compound; space group; system; experimental value; theory; result
Ti3AuN; Pm-3m; -; -; r2SCAN, harmonic, at constant volume; r2SCAN harmonic phonon heat capacity at 298 K 105.0 J/(mol K)
Li1 O1; C2/m; element: O; Li2O2 (P63/mmc): heat capacity = 70.6 J/(mol K) (298 K); r2SCAN, harmonic, at constant volume; r2SCAN harmonic phonon heat capacity at 298 K 2.32 k_B per atom
Te2 Th1; P-3m1; -; -; r2SCAN+D4, harmonic, at constant volume; r2SCAN harmonic phonon heat capacity at 298 K 73.5 J/(mol K)
sulvanite-type Cu3TaTe4; -; -; -; r2SCAN+rVV10, harmonic, at constant volume; r2SCAN harmonic phonon heat capacity at 298 K 192.0 J/(mol K)
Ge1 Ru1 Sc2; F-43m; -; -; r2SCAN, harmonic, at constant volume; r2SCAN harmonic phonon heat capacity at 298 K 92.8 J/(mol K)
B4 C3 Ta2 Ti1 W2; P-6m2; -; -; r2SCAN, harmonic, at constant volume; r2SCAN harmonic phonon heat capacity at 298 K 194 J/(mol K)
Cr1 Ga2 Te4; P-3m1; -; -; r2SCAN+rVV10, harmonic, at constant volume; r2SCAN harmonic phonon heat capacity at 298 K 168.0 J/(mol K)
In5 Li1 S4 Se4; F-43m; -; -; r2SCAN+rVV10, harmonic, at constant volume; r2SCAN harmonic phonon heat capacity at 298 K 325 J/(mol K)
Al1 As2 Ca3 Na1 Se2; P2/m; -; -; r2SCAN+rVV10, harmonic, at constant volume; r2SCAN harmonic phonon heat capacity at 298 K 210.6 J/(mol K)
La2 Pd4 Zn5; Fmmm; -; -; r2SCAN, harmonic, at constant volume; r2SCAN harmonic phonon heat capacity at 298 K 265 J/(mol K)
rhombohedral LaAlO3; R-3c; -; heat capacity = 185.29 J/(mol K) for La2Al2O6 (298 K); r2SCAN, harmonic, at constant volume; r2SCAN harmonic phonon heat capacity at 298 K 93.5 J/(mol K)
YZn3Ga; I4mm; -; -; r2SCAN, harmonic, at constant volume; r2SCAN harmonic phonon heat capacity at 298 K 119.0 J/(mol K)
cubic Laves phase YNi2; -; -; -; r2SCAN, harmonic, at constant volume; r2SCAN harmonic phonon heat capacity at 298 K 70.8 J/(mol K)
Ag8 I1 In8 S7 Sb1 Te7; P1; -; -; r2SCAN, harmonic, at constant volume; r2SCAN harmonic phonon heat capacity at 298 K 765 J/(mol K)
rutile GeO2; P42/mnm; -; heat capacity = 50.166 J/(mol K) (crII, 298.15 K); r2SCAN+rVV10, harmonic, at constant volume; r2SCAN harmonic phonon heat capacity at 298 K 50.1 J/(mol K)
Be1 O4 S1; R-3; -; Be1 O4 S1 (tetragonal, I-4): heat capacity = 85.7 J/(mol K) (single crystal, 298 K); r2SCAN+rVV10, harmonic, at constant volume; r2SCAN harmonic phonon heat capacity at 298 K 84.0 J/(mol K)